Computed values

Q: What does r²SCAN+rVV10 give for ordered Ba<sub>0.25</sub>Sr<sub>0.75</sub>S (Cmmm)?
A: The shortest Sr–S bond length is 3.00 Å and the shortest Ba–S bond length is 3.12 Å.

Task: estimate the r²SCAN+rVV10 result for YInSnBr<sub>6</sub> (P312).
Answer: ab-plane effective electron mass 2.0 mₑ and conduction-band effective mass along c 1.2 mₑ

Task: estimate the r²SCAN+rVV10 result for AgCuCdSnS<sub>4</sub> (I-4).
Answer: atomic volume 22 A^3/atom

Task: estimate the r²SCAN result for Ti<sub>4</sub>SiN<sub>2</sub> (Cmcm).
Answer: ħΩ_p 3.0 eV, Fermi velocity v<sub>F</sub> (rms) 0.29 ×10⁶ m/s, sum of the spin-up and spin-down DOS at the Fermi energy 0.50 per eV per atom, λ 0.40, electron–phonon transport coupling constant λ<sub>tr</sub> 0.42 and phonon energy ħω where cumulative λ<sub>tr</sub>(ω) reaches λ<sub>tr</sub>/2 29 meV

Q: What does r²SCAN give for Rb2CoF4 (I4/mmm)?
A: The atomic volume is 17 A^3/atom.

Task: estimate the r²SCAN+rVV10 result for BiF<sub>4</sub> (I4/mmm).
Answer: atomic volume 15 A^3/atom

Q: What does strained cells' levels (r²SCAN, without spin-orbit coupling) give for ZnAlSbTe (R3m)?
A: The deformation potential constant E<sub>1</sub> for electrons is 4.1 eV.

Q: What does r²SCAN+rVV10 give for Ba<sub>4</sub>Bi<sub>2</sub>S (C2/m)?
A: The mean atoms-in-molecules (AIM) charge on Ba is 1.26 e, the mean atoms-in-molecules (AIM) charge on Bi is -1.77 e and the mean atoms-in-molecules (AIM) charge on S is -1.50 e.

Task: estimate the r²SCAN result for Li6WN4 (P42/nmc).
Answer: ab-plane effective electron mass 1.6 mₑ and conduction-band effective mass along c 2.3 mₑ

Task: estimate the r²SCAN result for Ca<sub>4</sub>PtO<sub>6</sub> (R-3c) (at 300 K).
Answer: κ<sub>L</sub> ∥ a (within one 100 nm grain) 2.7 W/m·K, b-axis lattice thermal conductivity of a single 100 nm grain 2.7 W/m·K and lattice contribution to the thermal conductivity along c within one grain of size 100 nm 4.2 W/m·K

Q: What does r²SCAN give for the (11-23) surface plane of InAsO<sub>3</sub> (R3m) (remark: may be polar)?
A: The specific surface energy is 0.8 J/m^2.

Task: estimate the r²SCAN+rVV10 result for BaLaSmCuO5 (Cmmm).
Answer: bulk modulus K 136 GPa

Task: estimate the r²SCAN+rVV10 result for KNb2PS10 (Pca21).
Answer: calculated band gap 1.6 eV

Task: estimate the r²SCAN result for Y<sub>2</sub>AgSe (P6<sub>3</sub>/mmc) (elements: metals).
Answer: lowest antisite pair formation energy 2.91 eV

Task: estimate the r²SCAN result for KLaPdO3 (C2/m) (at 300 K).
Answer: size of cubic forces relative to harmonic forces in per cent for classical thermal motion 19, percentage share of four-phonon interactions in the scattering of heat-conducting phonons 9 and tunnelling contribution as a percentage of thermal conductivity 8

Task: estimate the r²SCAN result for ScSbO<sub>4</sub> (Cmmm) (at 600 K).
Answer: κ<sub>L</sub> ∥ a (within one 100 nm grain) 8.9 W/m·K, b-axis lattice thermal conductivity of a single 100 nm grain 6.4 W/m·K and lattice contribution to the thermal conductivity along c within one grain of size 100 nm 17 W/m·K

Task: estimate the r²SCAN+rVV10 result for CoCrSe<sub>2</sub> (Pmm2) (at 300 K) (remark: metallic, and in good metals electrons carry most of the heat; the lattice part leaves out scattering by electrons, so may be too high).
Answer: κ<sub>L</sub> along a 12 W/m·K, b-axis lattice thermal conductivity 13 W/m·K and κ<sub>L</sub>,c 1.8 W/m·K

Task: estimate the r²SCAN result for the (0 0 1) surface plane of PrMnSi (P4/nmm) (top layer Pr, then Si).
Answer: isotropic part of the surface stress tensor (positive for tension) 1.7 N/m

Task: estimate the r²SCAN result for Zr<sub>2</sub>P<sub>3</sub>S (P4mm).
Answer: spectral reflectance R(λ) at 450 nm 50 %, spectral reflectance R(λ) at 550 nm 54 %, spectral reflectance R(λ) at 633 nm 52 % and spectral reflectance R(λ) at 650 nm 51 %

Q: What does SevenNet-l3i5 (machine-learned potential) give for Ir<sub>7</sub>NiSn<sub>3</sub>Ge (Cm)?
A: The ΔH<sub>f</sub> is 0.0 eV per atom.

Task: estimate the PBEsol result for SrY<sub>2</sub>Cl<sub>8</sub> (P4/mmm).
Answer: bulk modulus K 39 GPa

Q: What does r²SCAN give for Sr4Ti3O10 (I4/mmm) (+1.6% biaxial strain in the (110) plane) (remark: without LO-TO splitting)?
A: The highest optical phonon frequency at Γ is 696 cm^-1.

Q: What does HSE06 give for Rb2TeI4 (I4/mmm)?
A: The calculated band gap is 2.2 eV.

Task: estimate the SCAN result for ordered Sn<sub>0.25</sub>Ge<sub>0.25</sub>Si<sub>0.5</sub>O<sub>2</sub> (Cmmm).
Answer: average electron effective mass 0.32 mₑ

Q: What does LAK give for TiMoN<sub>2</sub> (P6<sub>3</sub>/mmc) (+2.25% shear strain between [1-100] and [0001])?
A: The density of states within about 0.2 eV of the Fermi energy is 0.423 states/eV per atom.

Q: What does r²SCAN+rVV10 give for K<sub>3</sub>Nd<sub>3</sub>PaS<sub>8</sub> (R-3m)?
A: The hole effective density of states (Nv) at 300 K is 6.4e+20 cm^-3, the energy separation to the next valence band of the same spin is 2.31 eV and the ΔE to VB top of opposite spin is 2.32 eV.

Q: What does HSE06+D3 give for a sheet of ordered Ga<sub>0.5</sub>Al<sub>0.5</sub>Se<sub>0.5</sub>S<sub>0.5</sub> (two layers, parallel, Se over Se)?
A: The calculated direct gap E<sub>g</sub>,dir is 2.942 eV and the bilayer binding energy is 0.183 J/m^2.

Q: What does HSE06 give for the Be–vacancy pair moving on the Sc sublattice in bixbyite Sc<sub>2</sub>O<sub>3</sub> (Ia-3) (net charge -4) (remark: The guest and the vacancy have formal charges of one sign, so they may repel, and be kept together only by the definition)?
A: The E<sub>m</sub> (3D) is 2.31 eV.

Q: What does r²SCAN give for the (1 0 2) surface plane of ErBi<sub>2</sub>O<sub>4</sub>Br (P4/mmm) (top layer O, then O and Bi, from the bulk band edges) (remark: 4f levels left out)?
A: The E<sub>vac</sub> − E<sub>VBM</sub> is 6.0 eV.

Task: estimate the r²SCAN+D3(BJ)+SOC result for Cu<sub>2</sub>SiSe<sub>3</sub> (Imm2) (at 2 GPa).
Answer: density of states within about 0.2 eV of the Fermi energy 0.060 states/eV per atom

Task: estimate the HSE06+SOC result for holes in orthorhombic MgGeN2 (Pna21).
Answer: highest power factor normalised by the relaxation time at 300 K 8.5 ×10¹⁰ W/(m K² s), highest power factor normalised by the relaxation time at 600 K 24 ×10¹⁰ W/(m K² s) and highest power factor normalised by the relaxation time at 900 K 34 ×10¹⁰ W/(m K² s)

Q: What does r²SCAN give for Ta<sub>4</sub>V<sub>9</sub> (R-3m)?
A: The net μ<sub>spin</sub> (SOC) is 0.95 μB per formula unit.